Computed values

Q: What does HSE06 hybrid DFT give for magnesium replacing germanium or silicon at the interface of Si0.5Ge0.5 grown on (001)-oriented germanium (1.55×10¹⁴ cm⁻²) (remark: the alloy is an ordered stand-in)?
A: The E(impurity at interface) − E(impurity in bulk Ge) is 0.03 eV, the segregation energy E_seg from the Si0.5Ge0.5 interior is -0.39 eV and the partitioning energy (bulk Si0.5Ge0.5 minus bulk Ge) is 0.42 eV.

Q: What does r2SCAN meta-GGA give for Ga replacing Si at the interface between Si(111) and SiO2, graded interface structure (1.95×10¹⁴ cm⁻²) (remark: an idealized interface; this method failed its lab check)?
A: The E(impurity at interface) − E(impurity in bulk Si) is -0.05 eV.

Q: What does r2SCAN meta-GGA give for Al substituting for Ge at the NiGe(001)/Ge(001) interface (1.03×10¹⁴ cm⁻²) (remark: the contact is strongly strained; an idealized interface; this method failed its lab check)?
A: The E(impurity at interface) − E(impurity in bulk Ge) is -0.80 eV, the segregation energy E_seg from the NiGe interior is -0.07 eV and the partitioning energy (bulk NiGe minus bulk Ge) is -0.73 eV.

Q: What does r2SCAN meta-GGA give for Y-for-Ni substitution at the NiSi/Si interface, NiSi(101) ∥ Si(111) (1.95×10¹⁴ cm⁻²) (remark: another sort of site lies lower; a lone dopant may differ; an idealized interface; this method failed its lab check)?
A: The segregation energy E_seg from the NiSi interior is -2.77 eV and the electron Schottky barrier height shift, doped minus undoped is -0.26 eV.